Simulation summary

1. Mg3Pt4Cu (P4/mmm): DFT-r2SCAN absorption cross section per particle volume (C_abs/V) for a small sphere immersed in water, 400 to 700 nm 18 μm²/μm³, absorption cross section per particle volume (C_abs/V) for a small sphere immersed in water, 700 to 1350 nm 5.8 μm²/μm³
2. KB₂BiO₆ (R-3, #148): DD-r2SCANH calculated energy band gap 4.47 eV
3. MoSr₂O₅ (P1, #1), conduction-band electrons: HSE06 + spin-orbit coupling thermoelectric power at 900 K and a carrier density of 1e+18 cm⁻³ -817 μV K⁻¹, thermoelectric power at 900 K and a carrier density of 1e+19 cm⁻³ -619 μV K⁻¹, thermoelectric power at 900 K and a carrier density of 1e+20 cm⁻³ -421 μV K⁻¹, thermoelectric power at 900 K and a carrier density of 1e+21 cm⁻³ -225 μV K⁻¹
4. ordered Ba₀.₅Sr₀.₅O (R-3m, #166): DFT-r2SCAN dω_max/dP 5.6 cm-1/GPa, mode gamma of the highest-energy phonon 1.14, lowest mode Grüneisen constant from 50 cm-1 upwards 1.14, bulk modulus 83 GPa
5. OsSrF₆ (P-1, #2): DFT-r2SCAN (remark: Some of its fitted couplings may be false, so none of these values can be relied on) Curie–Weiss temperature -3.1 K
6. NbTa₂VC₄ (P4/mmm, #123): DFT-PBEsol lowest optical phonon frequency at Γ (imaginary shown as negative) 112.1 cm^-1
7. K3LuV2O8 (P21/m): DFT-r2SCAN energy offset between the first and second valence bands 0.00 eV
8. Cu₈Ag (R-3, #148), (10-11) face, t_film = 3.8 Å: DFT-r2SCAN (remark: doubtful) workfunction 4.42 eV
9. Cmcm ZrSi2(010) on Fm-3m CaS(100): r2SCAN+rVV10 shortest nearest-neighbor distance across the interface 2.65 Å
10. SrLaAsO (Pmc21): r2SCAN+rVV10 m_e* 0.36 m_e
11. palladium ditelluride/monolayer zirconium diselenide: r2SCAN+rVV10 with HSE06 band edges (remark: this method failed a lab check: a barrier's change between two contacts, against spectra) Φ_Bn 0.263 eV, Φ_Bp 0.779 eV
12. CoPt₅Mn₂ (P3m1, #156): MS0 magnetic moment 1.33 Bohr magnetons per atom